r2SCAN+rVV10 run on YAuAs2 (P4/nmm) finished: magnetic moment = 0.00 μB per formula unit
r2SCAN+U run on HfV₁₁O₃₀ (Pm) (remark: the magnetic order is undecided) finished: net moment per formula unit = 1.00 μB
HSE run on UPt₂In (Fm-3m) (remark: not the ground state) finished: magnetic moment = 2.31 μB/formula unit
r²SCAN run on Hf6FeCo2N6 (Fmmm) (remark: doubtful; another spin order may be lower) finished: magnetic moment = 1.45 μB per formula unit
r²SCAN run on Ir₂Pt₃P₁₀ (P2₁/c) finished: magnetic moment = 0.00 μB/formula unit
MS-B86bl run on VH₄O₂I₂ (C2/m) (remark: another spin order may be lower) finished: net magnetisation = 3.00 μB per formula unit
r²SCAN run on Ti₃Fe₄Ge₄ (Immm) finished: magnetic moment = 0.00 μB per formula unit
r²SCAN run on TaW₂As (P4/nmm) finished: net magnetic moment = 0.00 μB per formula unit